Calculated properties

NbPt2 (Immm) / GGA-PBE / magnetic moment per formula unit 0.00 μB
rhombohedral La2MnNiO6 (R-3) / MS-B86bl / total magnetic moment 5.0 μB/formula unit
Rb2CoF6 (Fm-3m) / rSCAN / magnetic moment 5.00 μB/formula unit
LiHg2 (I4/mmm) / r²SCAN / magnetic moment 0.00 μB/formula unit
TiVZn6 (P4/mmm) / r²SCAN / total magnetic moment per formula unit 0.00 μB
Nb3PTe3 (P63/m) / r²SCAN / net magnetic moment 0.00 μB/formula unit
Sr2LaY (P4mm) / r²SCAN / magnetic moment 0.61 μB/formula unit
tetragonal LaVO4 (I41/amd) / r²SCAN / magnetic moment 0.00 μB per formula unit
ThSnCl6 (P-6) / r²SCAN+rVV10 / net magnetic moment 0.00 μB per formula unit
Co3NiB4 (Pm) / r²SCAN / total magnetic moment 0.00 μB per formula unit
Ba2ZnTeO6 (Fm-3m) / r²SCAN+rVV10 / magnetic moment 0.00 μB/formula unit
GeS2 (Fd-3m) / r²SCAN / net magnetic moment 0.00 μB per formula unit